DFT results

Calculations on C₄H₁₀N₂O (P2₁/c) with DFT-HSE06 yield a calculated least direct gap of 7.09 eV and a calculated band gap with spin-orbit coupling of 7.06 eV. Calculations on CB electrons in SrSc₂S₄ (Pnma) with HSE06 + spin-orbit coupling yield a highest power factor over relaxation time (300 K) of 4.0 ×10¹⁰ W/(m K² s), a highest power factor over relaxation time (600 K) of 11 ×10¹⁰ W/(m K² s) and a highest power factor over relaxation time (900 K) of 19 ×10¹⁰ W/(m K² s). With MACE-MPA-0 (machine-learned potential), we obtain for Ru₄AuAl₅ (P4/mmm) a volume of 14.0 Å³ per atom. With r2SCAN+rVV10, we obtain for a Ba₃GaSb₃(010) slab (Pnma) (2 Ba termination above 2 Sb, from the bulk band edges) a surface ionization energy of 3.41 eV. Calculations on Li₅HF₄ (R3̄m) with DFT-r2SCAN yield a hole mass (in the ab plane) of 1.1 m_e. Calculations on GaTi₄Se₈ (F4̄3m) with DFT-r2SCAN yield a mean Bader charge (Ga) of 1.09 e, a mean Bader charge (Ti) of 1.64 e and a mean Bader charge (Se) of -0.96 e. With DFT-r2SCAN, we obtain for La₃Cu₂Ga₉ (Immm) an electrons per atom (filled shells, Ga 4s) of 1.1, a band centre from the Fermi level (filled shells, Ga 4s) of -6.54 eV, an electrons per atom (filled shells, Ga 4p) of 2.1 and a band centre from the Fermi level (filled shells, Ga 4p) of -3.16 eV. With r2SCAN+rVV10, we obtain for a Ti₃TaCoAl₅(110) slab (P4mm) (7.9 Å thick layer) (remark: doubtful) a spin polarisation near the Fermi level of 1.98 %.